DFT results

Crystal  Symmetry  Theory  Result
orthorhombic In2TeSe  Fmmm, No. 69  MACE-MPA-0 (machine-learned potential)  cell volume 1024 Å³; number of atoms in the cell 32; volume per atom 32.01 Å³
rhombohedral HfCdF6  R-3, No. 148  r²SCAN+U  cell volume (hexagonal axes, 24 atoms) 412.1 Å³
monoclinic Pd4CuO5  Pm, No. 6  r2SCAN  cell volume (20 atoms) 243.2 Å³
cubic AlAuHf  F-43m, No. 216  r2SCAN  cell volume (12 atoms) 244.1 Å³
trigonal SnPd3Mg2  P-3m1, No. 164  r²SCAN-L  cell volume (6 atoms) 99.68 Å³
SrCd2Br6  P-31m  rev-vdW-DF2  cell volume 285.9 Å³; number of atoms in the cell 9
rhombohedral Pt2Ti2GeSi  R3m, No. 160  PET-MAD-S 1.6+D3(BJ) (machine-learned potential)  cell volume (hexagonal axes) 304.5 Å³; number of atoms in the cell 18
ZnGa2GeN4  I-42m  r2SCAN  cell volume (Z = 2) 182.4 Å³